thallium indium neptunium chloride (TlInNpCl<sub>6</sub>) in P4<sub>2</sub>nm, no. 102 by r²SCAN+rVV10 => shortest Np–Cl distance 2.61 Å, shortest In–Cl distance 3.07 Å, shortest Tl–Cl distance 3.11 Å
C<sub>14</sub>H<sub>19</sub>CrNO<sub>2</sub>S<sub>2</sub> in P-1, no. 2 by HSE => calculated band-gap energy 3.5 eV
neodymium cobalt silicide (NdCoSi<sub>2</sub>) in Cmcm, no. 63 by r²SCAN => electron-phonon coupling parameter λ<sub>ep</sub> 0.59, relative contribution of the three lowest phonon branches to λ 40 %, superconducting critical temperature T<sub>c</sub> in the absence of 4f moments 2.4 K, SC transition temperature including gap anisotropy in the absence of 4f moments 2.5 K, superconducting transition temperature from the McMillan equation without 4f moments 2.8 K, Allen-Dynes superconducting critical temperature in the absence of 4f moments 2.8 K
palladium tin selenide (Pd<sub>5</sub>SnSe<sub>2</sub>) in I4/mmm, no. 139 by r²SCAN+rVV10 (remark: metallic, and in good metals electrons carry most of the heat) => electronic thermal conductivity at room temperature from the Wiedemann–Franz law (r2SCAN) 16 W/mK, Pugh ratio (K/G) 1.75, v<sub>l</sub> 3.43 km/s, transverse sound velocity 1.95 km/s, mean sound speed 2.17 km/s, θ<sub>D</sub> 246 K, minimal lattice thermal conductivity (k<sub>min</sub>) 0.59 W/mK